Simulation summary

## Na₂InScSeS₃ (space group No. 6)
GGA-PBEsol results
unit cell volume: 167.9 Å³
number of formula units Z: 1
volume per atom: 20.99 Å³

## NbReS2Se2 (space group P-6m2)
rev-vdW-DF2 results
unit cell volume (6 atoms): 119.0 Å³
volume per atom: 19.84 Å³

## MnPbO₃ (space group No. 161)
GGA-PBE results
remark: not the ground state
unit cell volume (hexagonal axes, Z = 6): 351.9 Å³

## CaCuSi4O10 (space group P4/ncc)
r²SCAN results
unit cell volume: 809.0 Å³
number of formula units Z: 4